Calculated properties

AlScLa2O6 (No. 87) by MACE-MPA-0+D3(BJ) (machine-learned potential) → unit cell volume 239.4 Å³, number of atoms in the cell 20